Computed values

G0W0@HSE06 with spin-orbit coupling gives Cd$_2$SnSiAs$_4$ (No. 82) an inversion energy by G0W0 (negative if inverted) of 1.01 eV and a margin of the class by G0W0 of 1.01 eV.